Calculated properties

We ran r²SCAN on Lu₂Sc₂SiBiTe₂ (space group No. 166) and found that its net magnetic moment is 0.00 μB/formula unit.
We ran r²SCAN on bismuth pyrotitanate (Bi₂Ti₂O₇) (space group No. 9) and found that its net magnetic moment is 0.00 μB/formula unit.
When bismuthinite (bismuth(III) sulfide) (space group No. 62) is calculated with PBEsol, the net magnetic moment is 0.00 μB/formula unit.
When Mo₂Ru₃Co (space group No. 8) is calculated with r²SCAN (remark: another spin order may be lower), the net magnetic moment is 1.54 μB/formula unit.